{"formula": "monoclinic Sc2GaGe", "sg": "P21/m", "xc": "DFT (r2SCAN)", "interband ε2 at 0.5 eV": 29, "interband ε2 at 0.75 eV": 29, "interband ε2 at 1 eV": 19, "interband ε2 at 1.25 eV": 13, "interband ε2 at 1.5 eV": 14, "interband ε2 at 2 eV": 12}
{"formula": "tetragonal Nb3Mo2Au", "sg": "P4/mmm", "xc": "DFT (r2SCAN)", "interband ε2 at 3 eV": 21, "interband ε2 at 5 eV": 15}
{"formula": "cubic MgPd2Au", "sg": "Fm-3m", "xc": "DFT (r2SCAN)", "interband ε2 at 3 eV": 8.5, "interband ε2 at 5 eV": 4.6}
{"formula": "YFe2Al2B", "sg": "P4/mmm", "xc": "DFT (r2SCAN)", "interband ε2 at 3 eV": 9.8, "interband ε2 at 5 eV": 9.4}
{"formula": "monoclinic Sr4Pt2Ga3", "sg": "C2/m", "xc": "DFT (r2SCAN)", "interband ε2 at 0.5 eV": 61, "interband ε2 at 0.75 eV": 49, "interband ε2 at 1 eV": 35, "interband ε2 at 1.25 eV": 22, "interband ε2 at 1.5 eV": 19, "interband ε2 at 2 eV": 12}
{"formula": "rhombohedral Ba2Pt6BAs", "sg": "R-3m", "xc": "DFT (r2SCAN)", "interband ε2 at 0.5 eV": 93, "interband ε2 at 0.75 eV": 38, "interband ε2 at 1 eV": 25, "interband ε2 at 1.25 eV": 22, "interband ε2 at 1.5 eV": 20, "interband ε2 at 2 eV": 21}
{"formula": "orthorhombic Zr6NbPd5", "sg": "Immm", "xc": "DFT (r2SCAN)", "interband ε2 at 3 eV": 11, "interband ε2 at 5 eV": 10}
{"formula": "YRh2", "sg": "Fd-3m", "xc": "DFT (r2SCAN)", "interband ε2 at 0.5 eV": 81, "interband ε2 at 0.75 eV": 70, "interband ε2 at 1 eV": 57, "interband ε2 at 1.25 eV": 49, "interband ε2 at 1.5 eV": 50, "interband ε2 at 2 eV": 24}
{"formula": "orthorhombic Ta14NbW", "sg": "Cmmm", "xc": "DFT (r2SCAN)", "interband ε2 at 3 eV": 16, "interband ε2 at 5 eV": 15}
{"formula": "Sc3RhIn2GaGe2", "sg": "Amm2", "xc": "DFT (r2SCAN)", "interband ε2 at 3 eV": 19, "interband ε2 at 5 eV": 9.1}
{"formula": "cubic Nb6IrGa", "sg": "Pm-3", "xc": "DFT (r2SCAN)", "interband ε2 at 3 eV": 20, "interband ε2 at 5 eV": 11}
{"formula": "hexagonal YZrB4", "sg": "P6/mmm", "xc": "DFT (r2SCAN)", "interband ε2 at 0.5 eV": 18, "interband ε2 at 0.75 eV": 9.4, "interband ε2 at 1 eV": 2.9, "interband ε2 at 1.25 eV": 3.3, "interband ε2 at 1.5 eV": 4.9, "interband ε2 at 2 eV": 11}
{"formula": "monoclinic LaZn9Ga3", "sg": "C2/m", "xc": "DFT (r2SCAN)", "interband ε2 at 3 eV": 15, "interband ε2 at 5 eV": 4.6}
{"formula": "SrLaPt2", "sg": "P4/mmm", "xc": "DFT (r2SCAN)", "interband ε2 at 0.5 eV": 19, "interband ε2 at 0.75 eV": 14, "interband ε2 at 1 eV": 9.5, "interband ε2 at 1.25 eV": 10, "interband ε2 at 1.5 eV": 13, "interband ε2 at 2 eV": 18}
{"formula": "tetragonal NiRuIr2", "sg": "P4/mmm", "xc": "DFT (r2SCAN)", "interband ε2 at 0.5 eV": 180, "interband ε2 at 0.75 eV": 88, "interband ε2 at 1 eV": 86, "interband ε2 at 1.25 eV": 67, "interband ε2 at 1.5 eV": 51, "interband ε2 at 2 eV": 37}
{"formula": "Mn6RuIr", "sg": "P4/m", "xc": "DFT (r2SCAN)", "interband ε2 at 0.5 eV": 59, "interband ε2 at 0.75 eV": 52, "interband ε2 at 1 eV": 38, "interband ε2 at 1.25 eV": 30, "interband ε2 at 1.5 eV": 26, "interband ε2 at 2 eV": 31}
{"formula": "cubic Mn2WGa", "sg": "Fm-3m", "xc": "DFT (r2SCAN)", "interband ε2 at 3 eV": 20, "interband ε2 at 5 eV": 14}
{"formula": "tetragonal Sc5Bi4Te", "sg": "I4/m", "xc": "r2SCAN+rVV10", "interband ε2 at 3 eV": 15, "interband ε2 at 5 eV": 8.0}
{"formula": "Ba2AuIn7", "sg": "P-4m2", "xc": "DFT (r2SCAN)", "interband ε2 at 3 eV": 13, "interband ε2 at 5 eV": 4.5}
{"formula": "YRh4CuSn2", "sg": "R-3m", "xc": "DFT (r2SCAN)", "interband ε2 at 3 eV": 16, "interband ε2 at 5 eV": 7.3}
{"formula": "trigonal ordered LaPd2In0.5Ga0.5", "sg": "P-3m1", "xc": "DFT (r2SCAN)", "interband ε2 at 0.5 eV": 74, "interband ε2 at 0.75 eV": 37, "interband ε2 at 1 eV": 20, "interband ε2 at 1.25 eV": 13, "interband ε2 at 1.5 eV": 11, "interband ε2 at 2 eV": 7.5}
{"formula": "tetragonal Mg3Zn2Sn", "sg": "P4/mmm", "xc": "DFT (r2SCAN)", "interband ε2 at 0.5 eV": 80, "interband ε2 at 0.75 eV": 46, "interband ε2 at 1 eV": 63, "interband ε2 at 1.25 eV": 29, "interband ε2 at 1.5 eV": 15, "interband ε2 at 2 eV": 14}
{"formula": "Mg2Rh4Pt2B", "sg": "I4/mmm", "xc": "DFT (r2SCAN)", "interband ε2 at 0.5 eV": 116, "interband ε2 at 0.75 eV": 78, "interband ε2 at 1 eV": 54, "interband ε2 at 1.25 eV": 32, "interband ε2 at 1.5 eV": 21, "interband ε2 at 2 eV": 17}
{"formula": "cubic PdCuZnGa", "sg": "F-43m", "xc": "DFT (r2SCAN)", "interband ε2 at 0.5 eV": 8.7, "interband ε2 at 0.75 eV": 2.6, "interband ε2 at 1 eV": 1.3, "interband ε2 at 1.25 eV": 0.90, "interband ε2 at 1.5 eV": 0.69, "interband ε2 at 2 eV": 0.61}
{"formula": "orthorhombic La2Te5", "sg": "Cmcm", "xc": "r2SCAN+rVV10", "interband ε2 at 3 eV": 6.8, "interband ε2 at 5 eV": 9.8}
{"formula": "orthorhombic MgPdZn", "sg": "Imma", "xc": "DFT (r2SCAN)", "interband ε2 at 3 eV": 7.7, "interband ε2 at 5 eV": 4.6}
{"formula": "Ti3TcZn2", "sg": "P4/mmm", "xc": "DFT (r2SCAN)", "interband ε2 at 0.5 eV": 45, "interband ε2 at 0.75 eV": 31, "interband ε2 at 1 eV": 23, "interband ε2 at 1.25 eV": 23, "interband ε2 at 1.5 eV": 24, "interband ε2 at 2 eV": 24}
{"formula": "YGaSn", "sg": "P3m1", "xc": "DFT (r2SCAN)", "interband ε2 at 0.5 eV": 28, "interband ε2 at 0.75 eV": 37, "interband ε2 at 1 eV": 40, "interband ε2 at 1.25 eV": 31, "interband ε2 at 1.5 eV": 26, "interband ε2 at 2 eV": 21}
{"formula": "YbMg2", "sg": "P63/mmc", "xc": "DFT (r2SCAN)", "interband ε2 at 3 eV": 5.1, "interband ε2 at 5 eV": 2.3}
{"formula": "monoclinic Sc3Hf4N8", "sg": "C2/m", "xc": "DFT (r2SCAN)", "interband ε2 at 3 eV": 5.9, "interband ε2 at 5 eV": 4.6}
{"formula": "Na2Eu2Ti3O10", "sg": "I4/mmm", "xc": "DFT (r2SCAN)", "interband ε2 at 3 eV": 0.28, "interband ε2 at 5 eV": 4.1}
{"formula": "tetragonal Y4Ru3Zn", "sg": "P4/mmm", "xc": "DFT (r2SCAN)", "interband ε2 at 0.5 eV": 76, "interband ε2 at 0.75 eV": 55, "interband ε2 at 1 eV": 29, "interband ε2 at 1.25 eV": 21, "interband ε2 at 1.5 eV": 19, "interband ε2 at 2 eV": 16}